First-principles data

* rhombohedral Li3In2 in R-3m, No. 166: r2SCAN volume of the unit cell (hexagonal axes) 282.4 Å³, number of atoms in the cell 15
* monoclinic Ca5Au4 in P21/c, No. 14: r2SCAN+rVV10 unit cell volume (18 atoms) 462.6 Å³
* monoclinic NaLi2Sr8Cu2Si4Cl5 in P2/m, No. 10: r2SCAN+rVV10 unit cell volume (44 atoms) 1154 Å³
* orthorhombic Ca2Y5Fe2 in Cmce, No. 64: r2SCAN cell volume V (Z = 4) 1110 Å³